DFT results

At the optPBE-vdW level, Cd4SnSiO8 (space group P3m1, no. 156) shows a volume of the conventional unit cell of 207.0 Å³, a number of formula units Z of 1 and a volume per atom of 14.78 Å³. At the LDA level, Sn2Zn3Te5 (space group I-4m2, no. 119) shows a volume of the conventional unit cell of 649.4 Å³ and a number of formula units Z of 2. At the r2SCAN+rVV10 level, In2ScAlO6 (space group R-3, no. 148) shows a volume of the conventional unit cell (hexagonal axes) of 333.1 Å³ and a number of formula units Z of 3. According to MACE-MPA-0+D3(BJ) (machine-learned potential), Ba3ZrHf2O9 (space group Cmmm, no. 65) has a volume of the conventional unit cell (Z = 2) of 444.4 Å³ and a volume per atom of 14.81 Å³. At the HSE03 level, BaAuO2 (space group C2/m) shows a volume of the conventional unit cell (Z = 2) of 186.7 Å³. According to PET-MAD-S 1.6 (machine-learned potential), HfTiZr2N (space group Pmmm) has a volume of the conventional unit cell (Z = 1) of 86.78 Å³. According to GFN1-xTB (tight binding), Ga4BAs5 (space group R3m, no. 160) has a volume of the conventional unit cell (hexagonal axes) of 653.6 Å³ and a number of formula units Z of 3. According to r²SCAN, Ni2CuGa (space group P-3m1, no. 164) has a volume of the conventional unit cell (24 atoms) of 273.4 Å³ and a volume per atom of 11.39 Å³. At the HSE06 level, Rb2ThO3 (space group C2/m, no. 12) shows a volume of the conventional unit cell of 486.5 Å³ and a number of atoms in the cell of 24. At the PBE+U level, K2VW5O18 (space group Cmmm) shows a volume of the conventional unit cell (Z = 2) of 747.2 Å³. At the GGA-PBE level, K2Ge2Si2O7 (space group P-3m1, no. 164) shows a volume of the conventional unit cell (13 atoms) of 202.7 Å³. According to MACE-MPA-0+D3(BJ) (machine-learned potential), NaLiNb2O6 (space group R3) has a volume of the conventional unit cell (hexagonal axes) of 348.2 Å³ and a number of atoms in the cell of 30. At the GGA-PBEsol level, Ti3W4 (space group R-3m) shows a volume of the conventional unit cell (hexagonal axes) of 329.4 Å³ and a number of atoms in the cell of 21. At the PET-OMat-S (machine-learned potential) level, Co4Al4SiGe (space group C2/m) shows a volume of the conventional unit cell of 265.9 Å³ and a number of formula units Z of 2. At the GGA-PBEsol level, Li2NaTaS4 (space group P-42m, no. 111) shows a volume of the conventional unit cell (8 atoms) of 249.6 Å³. According to GGA-PBEsol, HfRh2Pd (space group P4/mmm) has a volume of the conventional unit cell of 59.92 Å³, a number of formula units Z of 1 and a volume per atom of 14.98 Å³.